Computed values

Calculations on TaNbCN (Pmm2) with PBEsol+DMFT yield an electronic heat capacity coefficient γ of 5.296 mJ/(mol K²).
Calculations on Ba2Pt (R-3m) with r2SCAN+rVV10 yield a vibrational entropy (50 K) of 41.7 J/(mol K), a vibrational entropy (100 K) of 84.3 J/(mol K), a vibrational entropy (200 K) of 133.8 J/(mol K), a vibrational entropy (298 K) of 163.2 J/(mol K), a vibrational entropy (600 K) of 215.1 J/(mol K) and a vibrational entropy (1000 K) of 253.2 J/(mol K).